Simulation summary

Rb3Pr3P4S16 in P-1, interstitial H
functional: DFT-HSE06
remark: 4f levels left out
transition level above valence band (+1/-1): 2.05 eV
transition level below conduction band (+1/-1): 1.22 eV